Bi2MnCrO6 (P1); r²SCAN+U; V/N 12.3 Å³/atom
Al2InP3 (P3m1), tin replacing indium, in-plane biaxial strain of -2.4%, (0001) orientation (pseudocubic {111}), 1-in-4 substitution; revTPSS (remark: doubtful: it includes the strain energy of another functional's geometry); substitution energy E_sub 0.89 eV
LiBiSb2 (P4/nmm); r²SCAN+rVV10; density 7.23 g/cm3; cohesive energy of the solid 2.59 eV/atom; N(E_F) 0.35 per eV per atom
CdHgTe2 (R3m); r²SCAN+rVV10; total magnetic moment per atom 0.00 μB/atom
tin difluoride (P-3m1); DFT (r2SCAN); total magnetic moment per atom 0.00 μB/atom
Cu3S2Se2V (Cmm2); DFT (r2SCAN); formation enthalpy -0.65 eV/atom
cadmium(II) selenide (Cmc21), neutral cadmium interstitial, -0.8% biaxial (11-20) strain, 32-atom supercell, Cd-rich conditions; PET-OMat-S (machine-learned potential); formation enthalpy 1.71 eV
ErTl (Pm-3m); PBEsol, Reuss's bound at 300 K; bulk modulus in the Reuss approximation at 300 K calculated with the PBEsol functional 60.3 GPa